| Crystal | Space group | Case | Method | Work function [eV] |
|---|---|---|---|---|
| Ag2SnSe3 | Imm2 | (110) surface, ending in half a plane of Ag over Se and Sn | r²SCAN+rVV10 | 5.6 |
| tetragonal LaCo₂B₂ (001) surface | I4/mmm | spin-restricted | r2SCAN | 1.9 |
| tetragonal CePdAl₃ (100) surface | I4mm | 4.3-Å-thick slab | TM | 4.2 |
| hexagonal Gd₂Ni₃Si (101̄2) surface | P6₃/mmc | - | r2SCAN | 2.6 |
| La2Pd3Cd | Pnma | (103) surface | r2SCAN | 3.0 |
| tetragonal LaFe₄Al₈ (110) surface | I4/mmm | top layer 2 Al, then 2 Al and 2 Fe | r2SCAN | 4.0 |
| Heusler Co₂NbAl (110) surface | Fm3̄m | top layer Co₂NbAl, then Co₂NbAl | r2SCAN | 4.5 |
| rhombohedral ZnCr₃(SO₄)₆ (0001) surface | R3 | top layer Cr, then 3 O | r2SCAN | 7.3 |
| Co2CdIn5 | Cccm | (100) surface | r2SCAN | 3.8 |
| orthorhombic TaMoO₄ (100) surface | Cmmm | 6.9-Å-thick slab | BEEF-vdW | 4.5 |
| tetragonal SrMg₂Zn₂ (100) surface | I4/mmm | 13.3-Å-thick slab | HSE06 | 3.3 |
| monoclinic VCrCo₂Si₂ (112) surface | P2₁/m | - | r2SCAN | 4.6 |